Simulation summary

At the DFT (r2SCAN) level, Tl3Ni on amorphous ZrO2 (remark: a learned potential made the glass; this method failed a lab check: effective work function on HfO₂) shows a Φm,eff of 3.890 eV. At the DFT (r2SCAN) level, the PtRe/hafnium oxide interface (remark: a learned potential made the glass; this method failed a lab check: effective work function on HfO₂) shows a Φm,eff of 4.49 eV. At the DFT (r2SCAN) level, the In3Re/silica interface (remark: a learned potential made the glass) shows a Φm,eff of 4.100 eV, an electrode work function (WF) after interface cleavage of 4.126 eV and an unrelaxed work of adhesion of 0.157 J/m². At the DFT (r2SCAN) level, the GaNi/silica interface (remark: a learned potential made the glass) shows a Φm,eff of 4.37 eV, an electrode work function (WF) after interface cleavage of 4.41 eV and an unrelaxed work of adhesion of 0.188 J/m². According to DFT (r2SCAN), the Ca3Nb/silica interface (remark: a learned potential made the glass) has a Φm,eff of 3.024 eV and an electrode work function (WF) after interface cleavage of 2.708 eV. At the DFT (r2SCAN) level, the largely disordered AlHf/alumina interface, with 2 O/nm² at the interface (remark: a learned potential made the glass; this method failed its lab check) shows a Φm,eff of 3.456 eV. At the DFT (r2SCAN) level, the crystalline hafnium carbide/hafnium oxide interface, with 4.5 O/nm² at the interface (remark: a learned potential made the glass; this method failed its lab check) shows a Φm,eff of 3.553 eV. According to DFT (r2SCAN), crystalline Cu3Nb on amorphous Al2O3 with 2 O/nm² between them (remark: a learned potential made the glass; this method failed its lab check) has a Φm,eff of 4.552 eV.